DFT results

VFeCo2 [P4/mmm]; DFT-r2SCAN; B$_0$: 192 GPa
tetragonal NaEuCu$_2$F$_8$ (sodium europium copper fluoride) [I422, tetragonal], temp. 300 K; DFT-r2SCAN; median MFP of heat-carrying phonons: 17 nm; median v$_g$ of heat-carrying phonons: 2.3 km s⁻¹; median τ of heat-carrying phonons: 6.5 ps
rhombohedral ZnAlON [R3m, rhombohedral], temperature: 300, grain: 2; DFT-r2SCAN; c-axis lattice thermal conductivity at 300 K from the Boltzmann transport equation with r2SCAN: 42.45 W/(m K)
tetragonal Mn-Fe-Pd compound MnFe$_3$Pd$_{12}$ [P4/mmm, tetragonal]; DFT-r2SCAN; E$_f$: -0.21 eV atom⁻¹
film of cubic MgO(100) on rhombohedral B$_6$As(10$\bar{1}$1); r2SCAN+rVV10 with HSE06 band edges; valence band step from B$_6$As to MgO: 0.57 eV; conduction band step from B$_6$As to MgO: 3.88 eV
C14 TbOs$_2$; DFT-r2SCAN; distance between nearest osmium atoms: 2.57 Å; shortest Tb–Os distance: 3.10 Å
alpha-hexacelsian (BaAl$_2$Si$_2$O$_8$), (10$\bar{1}$1) slab, AlO-terminated, with O beneath, from the bulk band edges; DFT-HSE06; CBM depth below vacuum: 1.95 eV
NaAlB14 [Imma]; DFT-r2SCAN; electron effective mass along a: 0.31 mₑ; b-axis electron effective mass: 0.58 mₑ; effective electron mass in the c direction: 1.4 mₑ
CuHgPu2O8 [Pm]; r2SCAN shifted to the HSE06 gap; refractive index at 589 nm in a direction 46° from the a axis: 2.45; 589 nm refractive index for polarization 43° off the c-axis: 2.77; refractive index along the b axis at 589 nm: 3.24
tetragonal WOCl$_4$ [I4, tetragonal]; DFT-HSE06 (remark: without LO-TO splitting); highest-frequency Γ mode without LO–TO splitting: 891 cm^-1
trigonal HfZrTiO$_6$ (hafnium zirconium titanium oxide) [P3m1, trigonal]; DFT (LDA); directionally averaged hole effective mass (harmonic mean): 3.483 mₑ
hexagonal SrAgP (strontium silver phosphide) [P6$_3$/mmc, hexagonal], (10$\bar{1}$2) slab, AgP-terminated, with 2 Sr beneath, from the bulk band edges; DFT-r2SCAN; surface IP: 2.96 eV